r2SCAN run on intermetallic Hf₃Ag [No. 221] finished: unit cell volume = 82.38 Å³, number of atoms in the cell = 4
SevenNet-l3i5+D3(BJ) (machine-learned potential) run on Ge1 N8 Si5 [No. 9] finished: unit cell volume (56 atoms) = 602.8 Å³
MACE-MPA-0 (machine-learned potential) run on barium iridium arsenide (BaIr₂As₂) [No. 139] finished: conventional cell volume = 221.1 Å³, number of atoms in the cell = 10, volume per atom = 22.11 Å³
PET-OMat-S (machine-learned potential) run on BaCdCu [P-6m2] finished: cell volume V (3 atoms) = 90.77 Å³
r2SCAN run on Al2 N4 Si1 Zn1 [No. 31] finished: unit cell volume = 165.4 Å³, number of atoms in the cell = 16, volume per atom = 10.34 Å³
r2SCAN run on platinum aluminum silicide (PtAl₄Si) [No. 166] finished: unit cell volume (hexagonal axes, Z = 3) = 315.1 Å³
PBE run on hafnium tantalum tungsten carbide (HfTa₂W₃C₆) [No. 6] finished: unit cell volume = 131.1 Å³, number of formula units Z = 1
MS1 run on B1 vanadium carbide finished: unit cell volume = 71.40 Å³, number of formula units Z = 4
PBEsol run on bismuth ruthenium titanium oxide (BiRuTi₂O₆) [No. 146] finished: volume of the unit cell (hexagonal axes, Z = 3) = 339.0 Å³, volume per atom = 11.30 Å³
r2SCAN run on Rb2YNp3O12 [C2/m] finished: unit cell volume = 678.6 Å³, number of atoms in the cell = 36
r²SCAN+rVV10 run on SnTaS4 [C2/m] finished: unit cell volume (Z = 2) = 264.2 Å³, volume per atom = 22.02 Å³
PBEsol run on MgZrRhGa [F-43m] finished: cell volume V = 267.0 Å³, number of formula units Z = 4, volume per atom = 16.69 Å³
r2SCAN run on sodium tantalum sulfide (NaTaS₂) [No. 186] finished: cell volume V (Z = 2) = 141.9 Å³, volume per atom = 17.74 Å³
GFN1-xTB (tight binding) run on nickel monosilicide (NiSi) [No. 194] finished: volume of the conventional unit cell = 65.91 Å³, number of atoms in the cell = 4, volume per atom = 16.48 Å³
r²SCAN+rVV10 run on GeClF [Pnma] finished: cell volume V (Z = 4) = 229.7 Å³
PBE run on body-centered cubic tungsten finished: conventional cell volume (2 atoms) = 32.22 Å³
r2SCAN run on K2Mn3S4 [Cm] finished: volume of the unit cell = 412.6 Å³, number of formula units Z = 2, volume per atom = 22.92 Å³
PBEsol run on zinc tin nitride (ZnSnN₂) [No. 160] finished: cell volume (hexagonal axes) = 162.3 Å³, number of formula units Z = 3
HSE06 run on Ag2 Cd1 Ge1 Se3 Te1 [No. 8] finished: cell volume (16 atoms) = 448.3 Å³
r2SCAN run on chromium zinc oxide (CrZnO₂) [No. 166] finished: unit-cell volume (hexagonal axes, 12 atoms) = 137.3 Å³
r²SCAN+U+rVV10 run on rubidium silver iron chloride (Rb₂AgFeCl₆) [No. 160] finished: conventional cell volume (hexagonal axes) = 1537 Å³, number of formula units Z = 6, volume per atom = 25.61 Å³
r2SCAN run on calcium magnesium selenide (CaMgSe₂) [No. 166] finished: unit cell volume (hexagonal axes, Z = 3) = 278.6 Å³
r2SCAN run on sodium zinc gallium selenide (NaZn₂GaSe₄) [No. 121] finished: unit cell volume = 394.4 Å³, number of formula units Z = 2
r2SCAN run on intermetallic CuAu₅Ga₂ [No. 139] finished: unit-cell volume = 262.9 Å³, number of atoms in the cell = 16, volume per atom = 16.43 Å³
r2SCAN run on ZrSn2O6 [P-31m] finished: unit cell volume = 110.0 Å³, number of formula units Z = 1
PBE run on intermetallic Ac₃Sn [No. 221] finished: unit cell volume (Z = 1) = 151.0 Å³
r2SCAN run on lithium chromium nitride (Li₂CrN₂) [No. 115] finished: volume of the conventional unit cell = 46.20 Å³, number of atoms in the cell = 5, volume per atom = 9.240 Å³
r²SCAN+rVV10 run on gold oxide (AuO) [No. 12] finished: cell volume (8 atoms) = 119.3 Å³
r2SCAN run on ScZrBi [I4/mmm] finished: volume of the unit cell = 285.0 Å³, number of atoms in the cell = 12, volume per atom = 23.75 Å³
r2SCAN run on rubidium lanthanum zinc telluride (RbLaZnTe₃) [No. 12] finished: unit-cell volume = 905.8 Å³, number of atoms in the cell = 24
PET-OMat-S (machine-learned potential) run on intermetallic MgRhCuSn [No. 216] finished: volume of the unit cell (Z = 4) = 257.8 Å³
PBE run on L12 NbRh₃ finished: volume of the conventional unit cell = 59.18 Å³, number of atoms in the cell = 4